First-principles data

Within r²SCAN+rVV10, Zn3MgTe4 (space group No. 215) is found to have a volume of the conventional unit cell of 235.4 Å³ and a number of formula units Z of 1.
Within r²SCAN+rVV10, InCsSb4 (space group No. 43) is found to have a volume of the conventional unit cell (48 atoms) of 1726 Å³.
InAgMg2Se4 (space group No. 8) was studied in PET-MAD-S 1.6 (machine-learned potential), where its volume of the conventional unit cell (Z = 2) equals 433.4 Å³.
Within r²SCAN+rVV10, fluorite-type Sn2Pt is found to have a volume of the conventional unit cell (12 atoms) of 269.1 Å³.
Al5PtNi2 (space group No. 44) was studied in SevenNet-l3i5 (machine-learned potential), where its volume of the conventional unit cell (Z = 2) equals 218.8 Å³.
Within HSE06 hybrid DFT, Hg2CdS2Se (space group No. 160) is found to have a volume of the conventional unit cell (hexagonal axes, Z = 3) of 486.6 Å³.
Within PET-OMat-S (machine-learned potential), ordered Cs0.25Rb0.5K0.25H (space group No. 65) is found to have a volume of the conventional unit cell of 444.5 Å³ and a number of atoms in the cell of 16.
Within HSE06+D3, Cs6As2Se7 (space group P-1) is found to have a volume of the conventional unit cell (Z = 2) of 1109 Å³.
Within HSE06 hybrid DFT, InV5 (space group No. 65) is found to have a volume of the conventional unit cell (12 atoms) of 171.6 Å³.
Zn2CaO3 (space group No. 71) was studied in rigid-ion Morse (force field), where its volume of the conventional unit cell (Z = 2) equals 133.4 Å³.
Within r2SCAN meta-GGA, Sn2NbLa (space group No. 38) is found to have a volume of the conventional unit cell (Z = 12) of 1301 Å³ and a volume per atom of 27.11 Å³.
YCs6Te4 (space group No. 186) was studied in r²SCAN+rVV10, where its volume of the conventional unit cell (Z = 2) equals 1153 Å³ and its volume per atom equals 52.39 Å³.
Within BEEF-vdW, NbSe3 (space group P21/m) is found to have a volume of the conventional unit cell of 560.4 Å³ and a number of formula units Z of 6.
Within MACE-MPA-0 (machine-learned potential), ScS2 (space group No. 12) is found to have a volume of the conventional unit cell (12 atoms) of 239.5 Å³.
Ga2Cd2O5 (space group No. 160) was studied in MACE-MPA-0 (machine-learned potential), where its volume of the conventional unit cell (hexagonal axes, Z = 3) equals 354.7 Å³.
Within r2SCAN meta-GGA, ZnAg2GeSe2S2 (space group No. 31) is found to have a volume of the conventional unit cell (Z = 2) of 370.9 Å³.